Calculated properties

WOI2 [Pm] was studied in r2SCAN+rVV10, where its cell volume equals 226.7 Å³ and its number of formula units Z equals 2.